DFT results

ordered BeSn0.5Ge0.5As2 in I-4, O_As center
functional: r2SCAN with HSE06 band edges
trap level E_t − E_v (+1/0): 0.10 eV
trap depth E_c − E_t (+1/0): 1.21 eV
trap level E_t − E_v (0/-1): 0.33 eV
trap depth E_c − E_t (0/-1): 0.98 eV
trap level E_t − E_v (-1/-2): 1.05 eV
trap depth E_c − E_t (-1/-2): 0.26 eV

Ag3BiCd2O6 in C2/m, V_Bi center
functional: r2SCAN with HSE06 band edges
trap level E_t − E_v (+1/0): 0.49 eV
trap depth E_c − E_t (+1/0): 0.26 eV